DFT results

Within r²SCAN, the (001) surface of spinel Cu2GeO4 (I41/amd) (ending in half a plane of Cu over 2 O, from the bulk band edges) is found to have a surface EA of 6.96 eV.
Within r²SCAN, the Zr<sub>3</sub>SiO<sub>8</sub>(112) surface (I-42m) (top layer 3 O, then O and Zr<sub>3</sub>Si, from the bulk band edges) is found to have a surface EA of 3.87 eV.
Within LDA, the ZnCdMgSe<sub>3</sub>(10-10) surface (P6<sub>3</sub>mc) (3.6 Å thin film) is found to have a surface EA of 3.66 eV.
Po<sub>Te</sub> in a sheet of TeSe<sub>2</sub> (1-in-12 replacement) was studied in r²SCAN, where its EA equals 3.83 eV.
Within r²SCAN+rVV10, the Cd<sub>2</sub>SrAs<sub>2</sub>(0001) surface (P-3m1) (top layer Cd, then As, from the bulk band edges) is found to have a surface EA of 3.55 eV.
Within HSE06, the TaBa<sub>2</sub>O<sub>5</sub>(100) surface (Pnma) (top layer BaO<sub>2</sub>, then O, Ta and Ba, from the bulk band edges) is found to have a surface EA of 4.20 eV.
The (010) surface of ZnBe2S3 (Fdd2) (ending in ZnBeS2 over S, from the bulk band edges) was studied in HSE06, where its surface EA equals 2.73 eV.
Within r²SCAN, the PdSO<sub>4</sub>(110) surface (C2/c) (top layer half a layer of Pd, then 2 O, from the bulk band edges) is found to have a surface EA of 5.51 eV.
The (001) surface of LiInNb3Cl9 (P-1) (ending in In over Cl, from the bulk band edges) was studied in r²SCAN, where its surface EA equals 4.06 eV.
Within r²SCAN, the (210) surface of La2IrO5 (I4/m) (ending in LaO over IrO3, from the bulk band edges) is found to have a surface EA of 3.85 eV.
the Al<sub>2</sub>BaSe<sub>4</sub>(310) surface (P4/nbm) (top layer 0.5 Se (out of 2 Se), then half a layer of Ba, 0.5 Se (out of 2 Se), half a layer of Al, 1.5 Se (out of 2 Se), half a layer of Ba, 1.5 Se (out of 2 Se) and 2 Al, from the bulk band edges) was studied in HSE06, where its surface EA equals 1.69 eV.
Within PBEsol, a (100)-oriented film of CaK<sub>2</sub>Br<sub>4</sub> (ca. 12 Å thick, in the ordered crystal's own setting, outermost Br sites occupied by Cl) is found to have an EA of 1.66 eV.
the MoSrAsO<sub>6</sub>(2-1-12) surface (P312) (top layer O, then O, O and SrMoAs, from the bulk band edges) was studied in r²SCAN+U, where its surface EA equals 4.09 eV.
the Zn<sub>3</sub>HgCdSe<sub>5</sub>(100) surface (Imm2) (4.1 Å thin film) was studied in HSE03, where its surface EA equals 3.45 eV.
the PtAgF<sub>6</sub>(112) surface (P-1) (top layer F, then F and 4 F, from the bulk band edges) was studied in r²SCAN, where its surface EA equals 7.98 eV.
the CdRb<sub>2</sub>FCl<sub>3</sub>(100) surface (Immm) (11.1 Å thin film) was studied in HSE06, where its surface EA equals 2.18 eV.
Within HSE06, the IrVGe(100) surface (F-43m) (top layer half a layer of Ir, then VGe, from the bulk band edges) is found to have a surface EA of 3.64 eV.
Within HSE06, the (100) surface of double perovskite Ba2MgUO6 (terminated by Ba2O2 over MgUO4, from the bulk band edges) is found to have a surface EA of 1.14 eV.
In the lab, SiC (6H, P63mc) shows a surface electron affinity of 3.7 eV (300 K). The (10-12) surface of SiC (P63mc) (ending in C over Si (out of SiC), C, C, half a plane of Si, Si (out of SiC), SiC (out of SiC2), C, C, 2 Si, Si (out of SiC), 2 C, C, Si, 2 Si (out of Si2C) and SiC, from the bulk band edges) was studied in r²SCAN, where its surface EA equals 3.87 eV.
the ZnHg<sub>2</sub>CdS<sub>4</sub>(11-20) surface (P3m1) (8.1 Å thin film) was studied in r²SCAN+rVV10, where its surface EA equals 4.44 eV.
Within HSE06, the Sr<sub>4</sub>BaO<sub>5</sub>(010) surface (C2/m) (top layer Sr4BaO5, then Sr4BaO5, from the bulk band edges) is found to have a surface EA of -0.08 eV.
Within vdW-DF2, the AlInPSb(11-20) surface (P3m1) (6.4 Å thin film) is found to have a surface EA of 4.31 eV.
A two-dimensional (2D) nanosheet of BiSbSe<sub>3</sub> (Pmn2<sub>1</sub>) (2-layer slab) was studied in r²SCAN+D3(BJ), where its surface EA equals 4.37 eV.
the GaNa<sub>3</sub>I<sub>4</sub>(100) surface (I4/mmm) (6.4 Å thin film) was studied in HSE12, where its surface EA equals 1.89 eV.
The (10-12) surface of YAgTe2 (P3m1) (ending in AgTe over Y, from the bulk band edges) was studied in r²SCAN+rVV10, where its surface EA equals 3.88 eV.
A (001) slab of bandylite (CuBO<sub>4</sub>H<sub>4</sub>Cl) (top layer Cl, then 4 H, from the bulk band edges) was studied in HSE06, where its surface EA equals 4.07 eV.
A two-dimensional (2D) nanosheet of SnInSe<sub>3</sub> was studied in r²SCAN-L, where its EA equals 4.69 eV.
When SnO2 (P42/mnm) is measured, the surface electron affinity is 4.3 eV. Within r²SCAN, a (110) slab of cassiterite (SnO<sub>2</sub>) (top layer O, then Sn<sub>2</sub>O<sub>2</sub>, from the bulk band edges) is found to have a surface EA of 6.49 eV.
the Fe<sub>7</sub>P<sub>6</sub>O<sub>24</sub>(001) surface (P-1) (top layer O, then FeO, from the bulk band edges) was studied in r²SCAN+U, where its surface EA equals 4.84 eV.
Experimentally, SnS (Pnma) has a surface electron affinity of 3.65 eV (single crystal, 300 K, XPS and IPES). Within MVS, the SnS(001) surface (P4/nmm) (11.5 Å thin film) is found to have a surface EA of 3.51 eV.
Within N12, the (110) surface of SnMoO4 (I41md) (4.7 Å film) (remark: not the ground state) is found to have a surface EA of 3.80 eV.
the AlCsSe<sub>2</sub>(110) surface (Ama2) (13.8 Å thin film) was studied in r²SCAN+D4, where its surface EA equals 2.30 eV.